Computed values

| formula | symmetry | functional | remark | result |
|---|---|---|---|---|
| MnSb3P6O24 | P1 | r2SCAN+U and HSE06 | signs depend on the cell's orientation | piezoelectric constant d11 -1.7 pC/N; piezoelectric constant d12 1.4 pC/N; piezoelectric constant d13 0.1 pC/N; piezoelectric constant d14 2.8 pC/N; piezoelectric constant d15 4.5 pC/N; piezoelectric constant d16 2.8 pC/N |
| La3ZnAlS7 | P63 | r2SCAN | signs depend on the cell's orientation | piezoelectric constant d14 -0.1 pC/N; piezoelectric constant d15 4.3 pC/N; piezoelectric constant d31 15.0 pC/N; piezoelectric constant d33 -41.3 pC/N |
| brownmillerite Cr2Ca2O5 | - | r2SCAN+U and HSE06 | signs depend on the cell's orientation | piezoelectric constant d15 -5.5 pC/N; piezoelectric constant d24 -0.6 pC/N; piezoelectric constant d31 -2.6 pC/N; piezoelectric constant d32 -0.8 pC/N; piezoelectric constant d33 2.3 pC/N |
| Ga2MnTeS3 | P1 | r2SCAN and HSE06 | signs depend on the cell's orientation | piezoelectric constant d21 0.1 pC/N; piezoelectric constant d22 -1.4 pC/N; piezoelectric constant d23 0.8 pC/N; piezoelectric constant d24 -0.1 pC/N; piezoelectric constant d25 1.5 pC/N; piezoelectric constant d26 -1.5 pC/N |
| sinoite (disilicon dinitride oxide) | - | r2SCAN | signs depend on the cell's orientation | piezoelectric constant d15 2.6 pC/N; piezoelectric constant d24 0.9 pC/N; piezoelectric constant d31 0.8 pC/N; piezoelectric constant d32 0.4 pC/N; piezoelectric constant d33 -1.1 pC/N |
| PdAg3F7 | Cm | r2SCAN | signs depend on the cell's orientation | piezoelectric constant d31 -8.0 pC/N; piezoelectric constant d32 13.1 pC/N; piezoelectric constant d33 -9.3 pC/N; piezoelectric constant d35 21.7 pC/N |
| V3Ba2O9 | P2_1 | PBEsol+U | signs depend on the cell's orientation | piezoelectric constant d34 -2.3 pC/N; piezoelectric constant d36 0.4 pC/N |
| SnZnSr2S5 | Cmc2_1 | r2SCAN | signs depend on the cell's orientation | piezoelectric constant d15 6.0 pC/N; piezoelectric constant d24 -3.2 pC/N; piezoelectric constant d31 -1.6 pC/N; piezoelectric constant d32 -4.5 pC/N; piezoelectric constant d33 18.8 pC/N |
| β-AlCaNaF6 | - | r2SCAN | signs depend on the cell's orientation | piezoelectric constant d11 -0.5 pC/N; piezoelectric constant d14 0.8 pC/N |
| KNdGeS4 | P21 | r2SCAN+rVV10 and r2SCAN | signs depend on the cell's orientation | piezoelectric constant d34 -5.7 pC/N; piezoelectric constant d36 2.3 pC/N |
| V2HfO6 | Cm | r2SCAN+U and HSE06 | signs depend on the cell's orientation | piezoelectric constant d31 -3.9 pC/N; piezoelectric constant d32 1.7 pC/N; piezoelectric constant d33 6.7 pC/N; piezoelectric constant d35 9.2 pC/N |
| V3SnO8 | Cm | r2SCAN+U and HSE06 | signs depend on the cell's orientation | piezoelectric constant d11 2.5 pC/N; piezoelectric constant d12 -0.2 pC/N; piezoelectric constant d13 -1.1 pC/N; piezoelectric constant d15 -3.7 pC/N; piezoelectric constant d24 14.0 pC/N; piezoelectric constant d26 35.6 pC/N |